First-principles data

DFT-r2SCAN gives Zr4Ti2C3Sb3 in C2/c a band centre from the Fermi level (filled shells, Sb 5s) of -9.97 eV, an electrons per atom (filled shells, Sb 5p) of 3.5 and a band centre from the Fermi level (filled shells, Sb 5p) of -3.54 eV.

r2SCAN+rVV10 gives MnTeSe4 in P2/m a band centre from the Fermi level (filled shells, Se 4p) of -3.02 eV.